DFT results

Crystal  Space group  Case  Theory  Remark  Result
CrAg7  Fm-3m  neutral Ag vacancy (next to 10 Ag and 2 Cr), 32-atom cell  r2SCAN  -  mean outward shift of the defect site's first shell of neighbours -0.036 Å; largest shift of a host atom 0.050 Å
neodymium manganese silicide NdMn₄Si₂  P4₂/mnm, #136  (310) facet  r2SCAN  -  surface energy 1.69 J/m2
Zr3Ta2SiB8  P-6m2  -  r2SCAN  -  bulk modulus 247 GPa
Y₃CuSiS₇  P6₃, #173  -  r2SCAN  signs depend on the cell's orientation  Pockels coefficient (r33) -1.46 pm/V; Pockels coefficient (r13) 0.88 pm/V; Pockels coefficient (r51) 0.08 pm/V; Pockels coefficient (r41) -0.02 pm/V